{"formula": "Mn₃MgCuO₈", "sg": "C2/m", "xc": "r2SCAN+U", "energy above hull [meV/atom]": 93, "density [g/cm³]": 4.49}
{"formula": "C₄H₁₂N₂O₈P₂Zn₂", "sg": "P-1", "xc": "r2SCAN+rVV10", "energy above hull [meV/atom]": 82, "cohesive energy [eV/atom]": 4.42, "density [g/cm³]": 2.63}
{"formula": "orthorhombic SiS₂", "xc": "r2SCAN+rVV10", "energy above hull [meV/atom]": 7, "cohesive energy [eV/atom]": 4.40, "density [g/cm³]": 2.10, "experimental value": "cohesive energy = 4.21 eV per atom (heats of formation), density = 2.04 g/cm³ (orthorhombic)"}
{"formula": "Ruddlesden–Popper Cr₃Sr₄O₁₀", "xc": "r2SCAN+U", "energy above hull [meV/atom]": 20, "density [g/cm³]": 5.46}
{"formula": "Ba4AsPI2", "sg": "P2/m", "xc": "r2SCAN+rVV10", "energy above hull [meV/atom]": 1, "cohesive energy [eV/atom]": 4.03, "density [g/cm³]": 4.65, "formation energy with spin-orbit coupling [eV/atom]": -1.727}
{"formula": "BiSrBS₄", "sg": "P2₁/m", "xc": "r²SCAN", "energy above hull [meV/atom]": 40, "cohesive energy [eV/atom]": 4.18, "density [g/cm³]": 4.71, "formation energy with spin-orbit coupling [eV/atom]": -0.973}
{"formula": "Sr₄Sb₂O", "sg": "P2₁/m", "xc": "r2SCAN+rVV10", "energy above hull [meV/atom]": 105, "cohesive energy [eV/atom]": 4.06, "density [g/cm³]": 4.42, "formation energy with spin-orbit coupling [eV/atom]": -1.741}
{"formula": "Be₈BaAs₆", "sg": "R-3", "xc": "r²SCAN", "energy above hull [meV/atom]": 71, "cohesive energy [eV/atom]": 3.62, "density [g/cm³]": 4.10}